r²SCAN+U gives tetragonal FeHfO6Ta in P42nm, #102 a maximum integrated spin magnetization within an atomic sphere of 4.06 μ_B and an energy of the lowest competing magnetic order relative to the lowest altermagnetic order of -6.9 meV per magnetic atom.

r²SCAN+rVV10 predicts that triclinic C18H28Br2 in P-1, #2 has a density of states effective mass for electrons of 4.5 m_e, an effective density of states in the conduction band at 300 K of 2.4e+20 per cm³, an energy separation to the next conduction band of 0.22 eV, a mh* of 12 m_e, a mh* (DOS) of 10 m_e and a 300 K effective density of valence-band states NV of 8.3e+20 per cm³.

DFT-r2SCAN predicts that CaWO4 in I41/a (+1.5% biaxial strain in the (001) plane) has an energy difference ΔE with respect to the unstrained lattice of 3.130 meV per atom and a ⟨σ∥⟩ (tension positive) of 2.478 GPa.

DFT-r2SCAN gives trigonal Co4Fe3Si3Ti2 in P-3m1, #164 a crystallographic density Dx of 7.14 g/cm3, an E_compound − E_competing phases of 35 meV per atom, a cohesive energy (E_coh) of 5.20 eV/atom and an electronic density of states at the Fermi level N(EF) of 0.27 per eV per atom.

DFT-r2SCAN predicts that tetragonal Cu4Mg5Ni in P4/mmm, #123 has an electric field gradient Vzz at Ni of -0.86 ×10²¹ V/m², an asymmetry parameter of the electric field gradient at Ni of 0.00, a size of the Ni NMR quadrupolar coupling CQ of 3.35 MHz and a highest nuclear quadrupole resonance frequency of nickel of 1.68 MHz.

DFT-r2SCAN predicts that amorphous Hf77Al15Zr8 oxide (remark: a learned potential made the glass) has a static dielectric constant ε0 of 18.8.

r²SCAN+rVV10 predicts that rhombohedral Ba2NiPt in R3m, #160 has a total DOS at the Fermi energy calculated with SOC of 0.53 per eV per atom.

DFT-r2SCAN gives tetragonal CuNb2Sn in P4/mmm, #123 an optical absorption per unit volume of a small spherical particle in water between 400 and 700 nm of 15 μm²/μm³ and an optical absorption per unit volume of a small spherical particle in water between 700 and 1350 nm of 6.0 μm²/μm³.

r²SCAN with HSE06 band edges predicts that substitutional O on the F site in rhombohedral F6LiSb in R-3, #148 has a PL band width W(300 K) for hole capture by the -1 state of 0.84 eV.

r²SCAN+U gives rhombohedral F6GeNi in R-3, #148 an E(VB) − E(VB−1) in the spin channel of the valence-band maximum of 0.02 eV.

r²SCAN+rVV10 predicts that monoclinic C8H16Cl2O2Pt in C2/c, #15 has an electric field gradient Vzz at O of 13.3 ×10²¹ V/m², an asymmetry parameter of the electric field gradient at O of 0.24, a size of the O NMR quadrupolar coupling CQ of 8.23 MHz, a highest nuclear quadrupole resonance frequency of oxygen of 2.44 MHz, an electric field gradient Vzz at Cl of 15.3 ×10²¹ V/m² and an asymmetry parameter of the electric field gradient at Cl of 0.08.

DFT-r2SCAN predicts that monoclinic ordered Ba0.4Ca0.6O in P21/m, #11 has a formation enthalpy of -3.00 eV/atom.

DFT-r2SCAN gives orthorhombic Al6Pd5Rh in Cmmm, #65 a Fermi-level DOS projected onto Rh 4d orbitals (per eV per Rh atom) of 0.65, a Fermi-level DOS projected onto Pd 4d orbitals (per eV per Pd atom) of 0.23 and a Fermi-level DOS projected onto Al 3p orbitals (per eV per Al atom) of 0.30.

DFT-r2SCAN gives monoclinic FORu in P21/c, #14 a magnetization M of 0.00 μB per atom.

Experimentally, AlP (F-43m) has a zone-centre TO phonon of 439.4 cm⁻¹ (zincblende, single crystal). vdW-DF-cx gives zinc-blende AlP in F-43m, #216 a transverse optical phonon frequency at the Γ point of 434 cm⁻¹.

DFT-HSE06 predicts that PaAmO4 in P4/mmm has a calculated bandgap energy of 2.30 eV.

DFT-r2SCAN gives SnSiF6 in C2/c an electric field gradient Vzz at Sn of -8.46 ×10²¹ V/m², an asymmetry parameter of the electric field gradient at Sn of 0.17, an electric field gradient Vzz at Si of -2.71 ×10²¹ V/m² and an asymmetry parameter of the electric field gradient at Si of 0.76.

r²SCAN with HSE06 band edges predicts that substitutional Li on the Sr site in monoclinic O3SeSr in P21/m, #11 (in the growth that favours it most) (remark: further charges may be stable) has a defect formation energy with EF halfway between the VBM and CBM of 0.46 eV.

DFT-r2SCAN predicts that tetragonal Ru3Sc2Zr in P4/mmm, #123 has a density of electronic states at εF of 0.48 per eV per atom.

DFT-r2SCAN predicts that rhombohedral Ca3CuZn8 in R3m, #160 has a crystallographic density Dx of 5.42 g/cm3.

r²SCAN with HSE06 band edges predicts that substitutional N on the O site in rhombohedral ordered Ga0.25Al1.75O3 in R-3, #148 (site 18f at 0.0 0.16 0.25) has a no. of unpaired e⁻ (charge +3) of 0.00, a no. of unpaired e⁻ (charge +2) of 1, a no. of unpaired e⁻ (charge +1) of 0.00, a no. of unpaired e⁻ (charge 0) of 1 and a no. of unpaired e⁻ (charge -1) of 0.00.

G0W0@r²SCAN (with r²SCAN's spin-orbit coupling added) predicts that triclinic Li2O7Sn3 in P-1, #2 has a calculated minimum direct band gap (G0W0+SOC) of 4.75 eV and a calculated minimum direct gap minus fundamental gap from G0W0 with spin-orbit coupling of 0.08 eV.

DFT-r2SCAN gives monoclinic Au3In2Sb2 in C2/m, #12 a n(Sb 5s) per atom summed over filled states of 1.8, a centroid of the occupied Sb 5s PDOS (EF = 0) of -9.51 eV, a n(Sb 5p) per atom summed over filled states of 3.4 and a centroid of the occupied Sb 5p PDOS (EF = 0) of -3.46 eV.

PBEsol + SOC predicts that rhombohedral AsNaTe2Zr2 in R-3m, #166 has a superconducting Tc (mu* = 0.10) of 1.0 K and a superconducting Tc (mu* = 0.16) of 0.21 K.